DFT results

When Pb_Na in juangodoyite Na2CuC2O6 (P21/c) (1 in 8) is calculated with DSH, the computed gap between filled and empty levels is 4.345 eV, the net spin moment of the cell is 3 μB and the largest spin moment on one atom is 0.883 μB. When Mg12W6O29N (Cm) is calculated with DFT-PBEsol, the computed gap between filled and empty levels is 1.113 eV.